Cs2Po (Fm-3m) by r²SCAN+rVV10 -> average volume per atom 62 Å3/atom
Be2AlRh3 (P-3m1) by PBEsol -> heat of formation -0.8 eV per atom
TiNbO4, (010) surface slab, about 10 Å thick ({110} on the underlying tetragonal axes), with S for the outermost O by r2SCAN -> work function φ 5.2 eV
Li2Sb (Pmmn) by r2SCAN -> minimum ħω_p over polarizations 0.78 eV, fraction of incident solar radiation absorbed by a flat surface 55 %, quasi-static Q_LSPR (−ε_1/ε_2) at 555 nm 0.00, reflectivity at 555 nm 47 %, polarised reflectance contrast ΔR at 555 nm 70 points
Tl3CrCl5 (P4/mbm) by r²SCAN+U+rVV10 -> net magnetic moment μ 0.0 μB/atom
PtI2 (C2/m) by r²SCAN+rVV10 -> crystal density 7.39 g/cm^3, E_coh 3.13 eV per atom; vs expt.: PtI2 (P21/c): density = 7.65 g/cm³; PtI2 (phase not stated): cohesive energy = 2.87 eV per atom (heats of formation)
In4NP3 (R3m), (11-20) surface, 4.1 Å film by PBEsol -> surface ionization energy 5.4 eV
BeGa2S4 (I-4) by r²SCAN, averaged at 300 K -> ⟨m_h*⟩ 0.85 m0